{"compound": "FeAsSe", "space_group": "P21/c", "method": "r2SCANh", "net magnetic moment [μB per formula unit]": 0.00}